3C-SiC (space group F-43m)
functional: SCAN
unit cell volume: 82.45 Å³
number of formula units Z: 4
volume per atom: 10.31 Å³

CaZrMn4Si4 (space group P4/mmm)
functional: r²SCAN
volume of the unit cell: 152.9 Å³
number of atoms in the cell: 10
volume per atom: 15.29 Å³

Pt3Al5 (space group No. 12)
functional: GGA-PBEsol
volume of the unit cell (Z = 2): 239.3 Å³

Ca2PoTe (space group P4/mmm)
functional: GAM
unit cell volume: 143.9 Å³
number of formula units Z: 1

Ba2LuTaO6 (space group No. 225)
functional: GGA-PBEsol
volume of the unit cell (40 atoms): 582.6 Å³

Ba2Zn4InSi3 (space group P-4m2)
functional: r²SCAN
cell volume V: 216.0 Å³
number of atoms in the cell: 10

GdO(OH) (space group No. 31)
functional: r²SCAN
unit cell volume (8 atoms): 91.20 Å³

ScZn5 (space group No. 191)
functional: GGA-PBEsol
cell volume V (Z = 1): 92.58 Å³

HfNb4 (space group No. 12)
functional: SG4
unit cell volume: 182.3 Å³
number of formula units Z: 2
volume per atom: 18.23 Å³

La3CrAs5 (space group P63/mcm)
functional: GGA-PBE
volume of the conventional unit cell (Z = 2): 414.5 Å³

Ga5P4As (space group No. 160)
functional: GFN1-xTB (tight binding)
conventional cell volume (hexagonal axes): 683.1 Å³
number of formula units Z: 3

ThBiSb (space group No. 62)
functional: r²SCAN
unit cell volume (12 atoms): 374.6 Å³
volume per atom: 31.22 Å³

TaMo2O6 (space group No. 136)
functional: HSE
volume of the unit cell: 208.8 Å³
number of formula units Z: 2

La3ScO6 (space group Cm)
functional: MACE-MPA-0 (machine-learned potential)
cell volume: 336.8 Å³
number of atoms in the cell: 20

ZrNbMo2Ge2 (space group No. 99)
functional: r²SCAN
cell volume V: 101.7 Å³
number of formula units Z: 1

ZnN2H4Se (space group P21)
functional: LDA
volume of the unit cell (Z = 2): 165.2 Å³